Q: What does r2SCAN give for Co₂F₇ in No. 2?
A: The formation energy per atom is -1.96 eV atom⁻¹.

Q: What does LDA give for In₂AlP₃ in No. 164?
A: The formation energy per atom is -0.14 eV atom⁻¹.

Task: estimate the PBEsol result for L10 NiCu in P4/mmm.
Answer: formation energy per atom 0.05 eV atom⁻¹

Task: estimate the r2SCAN+rVV10 result for yttrium(III) chloride in No. 12.
Answer: formation energy per atom -2.68 eV atom⁻¹
Experimentally, YCl3 (C2/m) has a formation enthalpy of -1000 kJ/mol (single crystal, 298 K).

Q: What does r2SCAN+D3(BJ) give for Ga4Te3Se in P3m1?
A: The formation energy per atom is -0.46 eV atom⁻¹.

Task: estimate the r2SCAN+rVV10 result for CsTaSe3 in P63/mmc.
Answer: formation energy per atom -1.16 eV atom⁻¹

Q: What does HSEsol give for KNaCdTe2 in P3m1?
A: The formation energy per atom is -0.89 eV atom⁻¹.

Task: estimate the r2SCAN+rVV10 result for CsMgAs in No. 194.
Answer: formation energy per atom -0.69 eV atom⁻¹

Q: What does r2SCAN+rVV10 give for CsTeSe₃ in No. 14?
A: The formation energy per atom is -0.57 eV atom⁻¹.

Task: estimate the PBEsol result for CaPaPt2P2 in P-3m1.
Answer: formation energy per atom -1.17 eV atom⁻¹

Task: estimate the r2SCAN result for NaIn₄Pb₃ in No. 187.
Answer: formation energy per atom -0.04 eV atom⁻¹

Task: estimate the r2SCAN result for Li₄MgFeN₄ in No. 59.
Answer: formation energy per atom -0.49 eV atom⁻¹